Simulation summary

| crystal | space group | method | calculated onset energy in excess of the band gap Eg [eV] | E_onset (direct absorption, α = 10/μm) [eV] | absorption coefficient at 589 nm from direct transitions [per μm] | photovoltaic efficiency limit of a 0.5 μm film from direct optical transitions [%] |
|---|---|---|---|---|---|---|
| Cd2PtO4 | Pbam | r2SCAN shifted to the HSE06 gap | 1.24 | 3.65 | 0.00 | 2.9 |
| Hf3Ni4As4 | I-42m | r2SCAN shifted to the HSE06 gap | 0.45 | 1.60 | 31 | 17.1 |